Calculations on C<sub>2</sub>NS<sub>2</sub>Cl<sub>3</sub> in P-1, no. 2 with r2SCAN+D3 yield a volume of the conventional unit cell (16 atoms) of 318.6 Å³.
With r2SCAN, we obtain for Pt<sub>2</sub>RhCr in P4/mmm, no. 123 a volume of the conventional unit cell of 57.32 Å³ and a number of formula units Z of 1.
Calculations on β-NbNO with SevenNet-0+D3(BJ) (machine-learned potential) yield a volume of the conventional unit cell of 130.9 Å³ and a number of atoms in the cell of 12.
With r2SCAN, we obtain for SnAgF<sub>6</sub> in P-1, no. 2 a volume of the conventional unit cell of 116.2 Å³ and a number of atoms in the cell of 8.
Calculations on Gd4BiSbC4 in P4/mmm with MACE-MPA-0 (machine-learned potential) yield a volume of the conventional unit cell (Z = 1) of 209.6 Å³ and a volume per atom of 20.96 Å³.
Calculations on Al<sub>2</sub>AgCuSe<sub>4</sub> in I-4, no. 82 with PET-OMAD-S (machine-learned potential) yield a volume of the conventional unit cell (Z = 2) of 362.2 Å³.
With r2SCAN+U, we obtain for zircon-type gadolinium vanadate a volume of the conventional unit cell of 330.2 Å³ and a number of formula units Z of 4.
With revTPSS, we obtain for C15 Pd<sub>2</sub>Ca in Fd-3m, no. 227 a volume of the conventional unit cell (Z = 8) of 445.5 Å³.
Calculations on InSc<sub>2</sub> in P6<sub>3</sub>/mmc, no. 194 with r2SCAN yield a volume of the conventional unit cell (6 atoms) of 138.1 Å³.
Calculations on Zn<sub>2</sub>Rh<sub>5</sub>Ti in I4/mmm, no. 139 with r2SCAN yield a volume of the conventional unit cell of 218.7 Å³ and a number of formula units Z of 2.
Calculations on MgH4ZnO4 in P2/m with MACE-MPA-0+D3(BJ) (machine-learned potential) yield a volume of the conventional unit cell of 80.97 Å³, a number of formula units Z of 1 and a volume per atom of 8.097 Å³.
Calculations on MnP-type iridium monosilicide with optB86b-vdW yield a volume of the conventional unit cell (Z = 4) of 114.2 Å³.
With r2SCAN+rVV10, we obtain for PdTiSc in P-62m, no. 189 a volume of the conventional unit cell of 166.3 Å³, a number of atoms in the cell of 9 and a volume per atom of 18.48 Å³.
With r2SCAN50, we obtain for Ga<sub>4</sub>AsSb<sub>3</sub> in Pmm2, no. 25 a volume of the conventional unit cell of 210.8 Å³ and a number of formula units Z of 1.
With PET-OMat-S (machine-learned potential), we obtain for AgPdV<sub>2</sub>S<sub>4</sub> in P-3m1, no. 164 a volume of the conventional unit cell of 134.0 Å³ and a number of formula units Z of 1.
With PBE, we obtain for HgBaSe<sub>2</sub> in Pmc2<sub>1</sub>, no. 26 a volume of the conventional unit cell (Z = 4) of 518.2 Å³.